Calculated properties

r²SCAN with the coupling to phonons gives ScYB4C4 (P4/m, no. 83) a Sommerfeld constant γ from r2SCAN of 6.77 mJ/(mol K²). r²SCAN with the coupling to phonons predicts that RhAuZn2 (P4/mmm) has a Sommerfeld constant γ from r2SCAN of 1.90 mJ/(mol K²). r²SCAN with the coupling to phonons predicts that the tantalum niobium germanide TaNb2Ge (P4_2/mmc, no. 131) has a Sommerfeld constant γ from r2SCAN of 24.16 mJ/(mol K²). r²SCAN with the coupling to phonons predicts that Ti3ON2 (Immm) has a Sommerfeld constant γ from r2SCAN of 12.32 mJ/(mol K²).